Li2VAlO4 (P2/m) by DFT (PBE) -> cell volume V 69.73 Å³, number of atoms in the cell 8
Sr2RuHgO6 (C2/m) by DFT (r2SCAN) -> cell volume (Z = 2) 277.9 Å³, volume per atom 13.89 Å³
HfZrInN (P-3m1) by DFT (PBEsol) -> cell volume 133.8 Å³, number of formula units Z 2
GaAlO3 (R3c) by WC -> cell volume (hexagonal axes) 278.1 Å³, number of formula units Z 6
InAl2BN4 (P3m1) by DFT (r2SCAN) -> cell volume V (8 atoms) 84.19 Å³, volume per atom 10.52 Å³
MnScTiO5 (Cmc21) by r2SCAN+U -> cell volume 385.6 Å³, number of formula units Z 4, volume per atom 12.05 Å³
delafossite copper gallium oxide by DFT (r2SCAN) -> unit cell volume (hexagonal axes, Z = 3) 130.7 Å³
BiCdF6 (P42/m) by DFT (r2SCAN) -> volume of the unit cell (16 atoms) 213.8 Å³, volume per atom 13.36 Å³
Cs2Se3 (Cmc21) by MACE-MPA-0 (machine-learned potential) -> cell volume 830.2 Å³, number of atoms in the cell 20
zircon-type BNbO4 by DFT (PBEsol) -> cell volume V (Z = 4) 211.9 Å³
ZnInPTe (R3m) by DFT (PBEsol) -> unit-cell volume (hexagonal axes) 319.5 Å³, number of formula units Z 3
ZnGeP2 (P-4m2) by DFT (PBEsol) -> unit cell volume (Z = 1) 78.47 Å³
PdCu2Au (I4/mmm) by DFT (r2SCAN) -> conventional cell volume 110.6 Å³, number of formula units Z 2
Ru2PtNiAl4 (R-3m) by DFT (r2SCAN) -> cell volume V (hexagonal axes) 312.9 Å³, number of formula units Z 3, volume per atom 13.04 Å³
WC-type niobium nitride by DFT (PBE) -> conventional cell volume 21.74 Å³, number of formula units Z 1, volume per atom 10.87 Å³
Tl2HCl (P4/mmm) by OFR2 -> cell volume 110.1 Å³, number of formula units Z 1
PdB2O4 (I-42d) by r2SCAN0 -> unit-cell volume (84 atoms) 764.4 Å³
Ti3TaGe2 (P-3m1) by DFT (PBEsol) -> volume of the conventional unit cell (Z = 1) 92.84 Å³
half-Heusler lithium zinc phosphide by PET-OMat-S (machine-learned potential) -> unit cell volume (12 atoms) 190.1 Å³
In6As2SeS3 (C2) by DFT (r2SCAN) -> volume of the unit cell 549.5 Å³, number of formula units Z 2
HfZrNbN3 (I4mm) by DFT (PBEsol) -> unit cell volume 134.8 Å³, number of atoms in the cell 12, volume per atom 11.23 Å³
NbBC (P-6m2) by hybrid DFT (HSE06) -> volume of the unit cell (12 atoms) 109.1 Å³, volume per atom 9.089 Å³
AlGeAsO6 (Pmn21) by DFT (r2SCAN) -> cell volume 165.2 Å³, number of formula units Z 2
Sr3BiO (Pm-3m) by r2SCAN+rVV10 -> unit cell volume 135.1 Å³, number of atoms in the cell 5, volume per atom 27.01 Å³
Na2IrH5 (Pnma) by DFT (r2SCAN) -> unit-cell volume (32 atoms) 325.4 Å³, volume per atom 10.17 Å³
Ru2Al3 (I4/mmm) by DFT (r2SCAN) -> conventional cell volume 135.2 Å³, number of formula units Z 2, volume per atom 13.52 Å³
LaScS2 (R-3m) by DFT (r2SCAN) -> unit-cell volume (hexagonal axes) 255.8 Å³, number of atoms in the cell 12
ScPtCu2 (P4/mmm) by hybrid DFT (HSE06) -> unit cell volume (4 atoms) 59.99 Å³
CsGeClBr2 (P4mm) by MACE-MPA-0 (machine-learned potential) -> unit cell volume 179.1 Å³, number of atoms in the cell 5, volume per atom 35.83 Å³
Cr2Fe4Ge (R-3m) by DFT (r2SCAN) -> unit cell volume (hexagonal axes) 256.8 Å³, number of formula units Z 3, volume per atom 12.23 Å³
α-germanium by DFT (r2SCAN) -> cell volume V (8 atoms) 182.9 Å³
La(CO3)F (P-62m) by DFT (r2SCAN) -> unit cell volume 224.3 Å³, number of formula units Z 3, volume per atom 12.46 Å³